DFT results

* BiCuO2 (P2_1/m), Sn_Bi: r²SCAN+rVV10 with HSE06 band edges zero-phonon line (ZPL) for hole capture at q = -1 1.20 eV
* PdCu5Si2 (Immm): r²SCAN electron occupation of the 4d subshell per palladium atom 9.3, normalized first moment of the occupied Pd 4d projected density of states about EF -3.62 eV, electron occupation of the 3d subshell per copper atom 9.7, normalized first moment of the occupied Cu 3d projected density of states about EF -3.54 eV, electron occupation of the 3p subshell per silicon atom 3.2, normalized first moment of the occupied Si 3p projected density of states about EF -4.79 eV
* rutile tin dioxide, nearest-neighbor N_O–F_O pair: r²SCAN (remark: F_O–N_O(+6) can rearrange into a lower defect; F_O–N_O(+6) may not be converged; the host may rearrange around F_O–N_O(+6); N_O(+5) can rearrange into a lower defect; N_O(+5) may not be converged; the host may rearrange around N_O(+5)) association energy (positive if bound) for (F_O–N_O) (q = +6) formed from F_O (q = +1) + N_O (q = +5) -1.24 eV
* SiAs2S4 (C2): r²SCAN+rVV10 theoretical electronic band gap 1.76 eV
* V5Si3N (P6_3/mcm): r²SCAN bulk elastic modulus 216 GPa
* half-Heusler GdPtSb: r²SCAN mean vibrational wavenumber of the Gd sublattice 124 cm^-1, mean vibrational wavenumber of the Pt sublattice 86 cm^-1, mean vibrational wavenumber of the Sb sublattice 128 cm^-1
* MgLu3O (Pm-3m), (111)-plane biaxial strain: +1%: PET-OMAD-S (machine-learned potential) strain energy per atom 1.962 meV/atom, mean biaxial stress (tension positive) 1.589 GPa
* 6R-lead iodide (R-3m): r²SCAN+rVV10 Pugh's ductility index (B/G) 2.18, longitudinal sound velocity 1.95 km s⁻¹, transverse acoustic velocity 1.04 km s⁻¹, mean sound velocity vm 1.16 km s⁻¹, Debye temp. 99 K, theoretical minimum κL 0.18 W/m-K; vs lab value: PbI2 (CdI2 type, P-3m1): longitudinal speed of sound 1.975 km/s (298 K, Hill average from single-crystal constants, Brillouin scattering), transverse speed of sound 1.03 km/s (298 K, Hill average from single-crystal constants, Brillouin scattering), Debye temperature 99.4 K (298 K, from elastic constants, Hill average of single-crystal elastic constants, Brillouin scattering)
* C4H7O3N (Pc): r²SCAN+rVV10 convex hull distance ΔE_hull 105 meV/atom, cohesive energy (E_coh) 4.63 eV per atom, density 1.45 g/cm^3
* CrMnRu (Imma): r²SCAN Cr magnetic moment -1.16 μB, Mn magnetic moment 1.96 μB, Ru magnetic moment -0.17 μB
* BaAg3In (I4mm), (100) face, film thickness 5.0 Å: r²SCAN surface energy per unit area 0.65 J/m^2
* Cr2SiO4 (Fddd): PBE0 theoretical electronic band gap 4.69 eV
* In2TaBr6 (P-1): r²SCAN+rVV10 hole effective mass mh* at 20° from the b* axis 2.3 m₀, hole effective mass at 16° from the c axis 5.2 m₀, m* of holes at 21° from the a-axis 12 m₀
* Sr2AlSi2O6N (P-421m): PBEsol, at the ground state's structure estimated energy separation from the Ce³⁺ 5d state to the conduction band minimum 0.49 eV
* Hg2TeSe (I-42d): r²SCAN+rVV10 electron occupation of the 4p subshell per selenium atom 4.9, normalized first moment of the occupied Se 4p projected density of states about EF -2.79 eV
* K2Li(NH2)3 (P4_2/m), holes in the valence band: r²SCAN with spin–orbit coupling (remark: The holes are so heavy that they may hop rather than move in bands, which the calculation assumes) thermoelectric power at 300 K and a carrier density of 1e+18 cm⁻³ 770 uV/K, thermoelectric power at 300 K and a carrier density of 1e+19 cm⁻³ 572 uV/K, thermoelectric power at 300 K and a carrier density of 1e+20 cm⁻³ 373 uV/K, thermoelectric power at 300 K and a carrier density of 1e+21 cm⁻³ 175 uV/K
* BaTi5O11 (barium pentatitanate) (P2_1/c), N_O, Wyckoff position 4e at (0.48, 0.24, 0.24): r²SCAN with HSE06 band edges (remark: further charges may be stable) number of unpaired electrons (q = +3) 0.00, number of unpaired electrons (q = +2) 1, number of unpaired electrons (q = +1) 0.00, number of unpaired electrons (q = -1) 0.00
* KVH2Cl8 (P-1): r²SCAN+rVV10 electron occupation of the 3p subshell per potassium atom 6.0, potassium 3p band centre (filled states only, valence band top at zero) -11.75 eV, electron occupation of the 3d subshell per vanadium atom 3.4, vanadium 3d band centre (filled states only, valence band top at zero) -3.12 eV, electron occupation of the 1s subshell per hydrogen atom 0.4, hydrogen 1s band centre (filled states only, valence band top at zero) -5.24 eV
* CrCoB (Pnma): r²SCAN bulk elastic modulus 222 GPa
* Cs2MoO2S2 (C2/c): r²SCAN+rVV10 C11 30.8 GPa, C12 15.6 GPa, C13 8.2 GPa, C22 40.9 GPa, C23 13.4 GPa, C33 38.3 GPa
* Ag4Zn2Al3 (C2/m): r²SCAN position of the reflectivity dip 650 nm, R at the reflectance dip 69 %
* SrGeO2S (Cmcm): r²SCAN shifted to the HSE06 gap real part of the refractive index for E ∥ a at 589 nm 1.94, index of refraction along b at a wavelength of 589 nm 1.98, c-axis refractive index at 589 nm 1.95
* C10H21Br2N3 (P2_1): r²SCAN+rVV10 shifted to the HSE06 gap refractive index n (λ → ∞) 1.64, ion-clamped dielectric constant 2.71, optical constant n at 589 nm 1.67, Δn (long-wavelength limit) 0.069, double refraction for 589 nm light 0.074, Abbe no. 42
* NiPt3B (R-3m): r²SCAN Ni-site Vzz -6.63 ×10²¹ V/m², (Vxx − Vyy)/Vzz at the Ni site 0.08, Ni quadrupolar coupling constant CQ (absolute value) 26.0 MHz, highest nuclear quadrupole resonance frequency of nickel 13.0 MHz, (Vxx − Vyy)/Vzz at the B site 0.05